Computed values

Compound & Space group & Theory & Remark & ΔH_f [eV atom⁻¹] \\
\hline
PaSe5 & Cmcm, #63 & r2SCAN+rVV10 & - & -0.8 \\
CoBa3ON2 & P4/mmm, #123 & r²SCAN & - & -1.2 \\
RuCoMn3Ge3 & P6322, #182 & r²SCAN & doubtful: it includes the strain energy of another functional's geometry & -0.2 \\
K3TmV2O8 & P-3m1 & r²SCAN & - & -2.8 \\
In5CoLa & P4/mmm, #123 & r²SCAN & - & -0.3 \\
V12P7 & P-6, #174 & r²SCAN & - & -0.9 \\
LiTlPtF6 & P-31c & r²SCAN & - & -2.1 \\
MgFe3P4O14 & P21/c, #14 & r2SCAN+U & - & -2.3 \\